Calculated properties

Crystal, Symmetry, System, Functional, Result
Hf4N4SO, "Cmmm, No. 65", -, DD-r2SCANH, calculated bandgap energy 3.09 eV
SnPb2Mg2S5, "R3m, No. 160", "+2.4% [0001] uniaxial strain, lateral dimensions fixed", MACE-MPA-0 (machine-learned potential), lowest zone-centre optic mode frequency (negative when imaginary) 26.91 cm^-1